Q: What does PBEsol give for monoclinic AlAs2Ga [P21/m]?
A: The atomic volume is 23.3 Å³/atom.

Task: estimate the r2SCAN result for LaCoRuGa2 [I-4m2].
Answer: μ_0M_s 0.005 T and degree of spin polarisation at the Fermi energy 31 %

Task: estimate the PBEsol+DMFT result for tetragonal TiZnZr [I4mm] (on the lattice of ZrTiAg).
Answer: maximum long-time d-shell magnetic moment in the paramagnetic phase 0.301 Bohr magnetons, max. instantaneous d moment 1.704 Bohr magnetons and quasiparticle mass enhancement 1.191

Q: What does r2SCAN give for tetragonal CdSc2Zr [P4/mmm]?
A: The second-highest principal plasma energy divided by the highest is 1, the solar absorptance αs (flat surface) is 42 %, the visible light transmission (VLT) at 10 nm film thickness is 30 %, the LSPR quality factor −ε′/ε″ (λ = 633 nm) is 0.13, the reflectivity at 633 nm is 53 % and the polarization contrast in reflectance at 633 nm is 9 points.